Computed values

PBEsol predicts that cubic Cs2NaFeF6 (Fm-3m) has a unit cell volume of 650.5 Å³ and a number of atoms in the cell of 40.

r2SCAN gives YBO3 (R32, no. 155) a unit cell volume (hexagonal axes) of 179.2 Å³, a number of formula units Z of 3 and a volume per atom of 11.95 Å³.

PBEsol gives LiNGeO (R-3, no. 148) a unit cell volume (hexagonal axes) of 953.7 Å³ and a number of formula units Z of 18.

PBE predicts that ordered Ga0.5In0.5N (P3m1, no. 156) has a unit cell volume of 56.36 Å³ and a number of atoms in the cell of 4.

PBEsol gives MnN (I4/m, no. 87) a unit cell volume (Z = 8) of 165.4 Å³ and a volume per atom of 10.34 Å³.

PET-MAD-S 1.6 (machine-learned potential) gives kesterite-type Cu2ZnSnSe4 a unit cell volume of 371.1 Å³ and a number of atoms in the cell of 16.

HSE06 gives Sc2HfLi (P4/mmm, no. 123) a unit cell volume (4 atoms) of 93.31 Å³.

PBEsol gives CuIn2 (C2/m, no. 12) a unit cell volume of 119.0 Å³ and a number of formula units Z of 2.

PET-MAD-S 1.6 (machine-learned potential) gives TaTe4 (P4/mcc, no. 124) a unit cell volume (10 atoms) of 302.9 Å³.

non-SCC DFTB (tight binding) gives 24R-SiC (R3m) a unit cell volume (hexagonal axes) of 505.9 Å³ and a number of atoms in the cell of 48.

r2SCAN predicts that MgErNi4 (F-43m, no. 216) has a unit cell volume (24 atoms) of 329.8 Å³ and a volume per atom of 13.74 Å³.

vdW-DF predicts that Ag5CoSn2 (Pmm2, no. 25) has a unit cell volume of 157.9 Å³, a number of atoms in the cell of 8 and a volume per atom of 19.73 Å³.